Calculated properties

CoZnGe (P4/nmm) by r2SCAN => energy above hull (E_hull) 37 meV per atom, cohesion energy 3.40 eV/atom, density of states at the Fermi energy 0.43 per eV per atom, bare electronic specific heat coefficient γ 3.06 mJ/(mol K²), crystal density 7.96 g/cc
Sc₂InAlC (scandium indium aluminum carbide) (P4/mmm) by r2SCAN => energy above hull (E_hull) 55 meV per atom, cohesion energy 4.91 eV/atom, density of states at the Fermi energy 0.13 per eV per atom, bare electronic specific heat coefficient γ 1.50 mJ/(mol K²), crystal density 4.76 g/cc
Eu3Ga5 (Cmcm) by r2SCAN => energy above hull (E_hull) 0.0 meV per atom, cohesion energy 3.21 eV/atom, density of states at the Fermi energy 0.54 per eV per atom, bare electronic specific heat coefficient γ 10.16 mJ/(mol K²), crystal density 7.18 g/cc
Pd8Ga2As (C2/m) by r2SCAN => energy above hull (E_hull) 21 meV per atom, cohesion energy 4.24 eV/atom, density of states at the Fermi energy 0.32 per eV per atom, bare electronic specific heat coefficient γ 8.1 mJ/(mol K²), crystal density 10.58 g/cc
shandite-type Sn₂Rh₃S₂ by r2SCAN => energy above hull (E_hull) 15 meV per atom, cohesion energy 4.66 eV/atom, density of states at the Fermi energy 0.53 per eV per atom, bare electronic specific heat coefficient γ 8.75 mJ/(mol K²), crystal density 8.14 g/cc, SOC-corrected formation energy -0.546 eV/atom; vs observed: density 8.243 g/cm³ (trigonal, X-ray density)
Mg₂Pd₃As₂ (magnesium palladium arsenide) (C2/m) by r2SCAN => energy above hull (E_hull) 55 meV per atom, cohesion energy 3.62 eV/atom, density of states at the Fermi energy 0.35 per eV per atom, bare electronic specific heat coefficient γ 5.81 mJ/(mol K²), crystal density 7.25 g/cc
Ca₃Au₄Zn₄ intermetallic (Immm) by r2SCAN => energy above hull (E_hull) 0.0 meV per atom, cohesion energy 2.97 eV/atom, density of states at the Fermi energy 0.41 per eV per atom, bare electronic specific heat coefficient γ 10.8 mJ/(mol K²), crystal density 8.66 g/cc, SOC-corrected formation energy -0.634 eV/atom
Ag4Au5Zn (P4/mmm) by r2SCAN => energy above hull (E_hull) 1 meV per atom, cohesion energy 3.12 eV/atom, density of states at the Fermi energy 0.27 per eV per atom, bare electronic specific heat coefficient γ 6.4 mJ/(mol K²), crystal density 14.46 g/cc, SOC-corrected formation energy -0.111 eV/atom
Zr₂Ir₆B (zirconium iridium boride) (Fm3̄m) by r2SCAN => energy above hull (E_hull) 0.0 meV per atom, cohesion energy 7.59 eV/atom, density of states at the Fermi energy 0.36 per eV per atom, bare electronic specific heat coefficient γ 7.56 mJ/(mol K²), crystal density 17.01 g/cc, SOC-corrected formation energy -0.858 eV/atom
Li₂BaMg₂Ge₂ (lithium barium magnesium germanide) (R3̄m) by r2SCAN => energy above hull (E_hull) 0.0 meV per atom, cohesion energy 2.85 eV/atom, density of states at the Fermi energy 0.05 per eV per atom, bare electronic specific heat coefficient γ 0.91 mJ/(mol K²), crystal density 3.59 g/cc
Cu₂MnTi₃S₈ (copper manganese titanium sulfide) (R3̄m) by r2SCAN => energy above hull (E_hull) 0.0 meV per atom, cohesion energy 4.71 eV/atom, density of states at the Fermi energy 0.29 per eV per atom, bare electronic specific heat coefficient γ 9.7 mJ/(mol K²), crystal density 3.86 g/cc
Fe₁₉Ge₁₂ (iron germanide) (C2) by r2SCAN => energy above hull (E_hull) 64 meV per atom, cohesion energy 4.36 eV/atom, density of states at the Fermi energy 0.51 per eV per atom, bare electronic specific heat coefficient γ 37.5 mJ/(mol K²), crystal density 7.78 g/cc